DFT results

Compound & Symmetry & Theory & Result \\
\hline
SmTe$_3$ & Cmcm & r²SCAN+rVV10 & unscreened intraband plasma energy 5.87 eV; minimum unscreened plasma energy over polarizations 0.63 eV; energy of the lowest-lying plasmon 16.41 eV; Q$_{LSP}$ (−ε′/ε″) at 633 nm 0.94; solar energy absorption of an opaque layer 43 % \\
Sr$_8$Mg$_2$In & Imm2 & DFT (r2SCAN) & Bader partial charge averaged over Sr sites 1.03 e; Bader partial charge averaged over Mg sites -2.67 e; Bader partial charge averaged over In sites -2.91 e \\